Calculated properties

## Zr7O11N2 in P1, Cl on N's site
the study of a defect in HSE06 (with r²SCAN's lattice and size correction) results
HSE06 donor charge transition level below the conduction band minimum: 1.06 eV
HSE06-calculated depth ΔE of the deepest defect level from the closer of E<sub>c</sub> and E<sub>v</sub>: 1.06 eV

## m-hafnium(IV) oxide, Hf-site Se
the study of a defect in HSE06 (with r²SCAN's lattice and size correction) results
HSE06 donor charge transition level below the conduction band minimum: 4.78 eV
HSE06 defect acceptor level above the VBM: 3.78 eV
HSE06-calculated depth ΔE of the deepest defect level from the closer of E<sub>c</sub> and E<sub>v</sub>: 1.93 eV